Computed values

Crystal & Symmetry & Case & Functional & Remark & Calculated band gap [eV] & measured \\
\hline
Li & Im-3m & +0.8% biaxial strain in the (001) plane & DFT-PBEsol & - & 0.0 & unstrained Li (bcc, Im-3m): band gap 0 eV (a metal, no gap) \\
Sn2P2Se6 & P21/c & - & hybrid DFT (HSE06) & - & 1.9 & band gap 1.73 eV (single crystal) \\
orthorhombic BiSe & Pnnm & - & r2SCAN+rVV10 & - & 0.0 & - \\
orthorhombic AuK & Cmcm & - & r2SCAN+rVV10 & - & 0.2 & - \\
orthorhombic As & Cmce & nanosheet, 1L & rev-vdW-DF2 & - & 0.4 & bulk As (orthorhombic, Cmce): band gap 0.3 eV (approximate, electrical gap, conductivity vs temperature) \\
M′-TaSmO₄ & - & - & hybrid DFT (HSE06) & 4f levels left out & 5.8 & TaSmO4 (C2/c): optical gap 3.68 eV (diffuse reflectance) \\
trigonal Mo₂FeFrO₈ & P3̄ & - & r2SCAN+U & - & 3.0 & - \\
orthorhombic Ag₂K₂GeSe₄ & Fddd & - & DFT-PBE & - & 1.1 & Ag2K2GeSe4 (orthorhombic): band gap 2.0 eV \\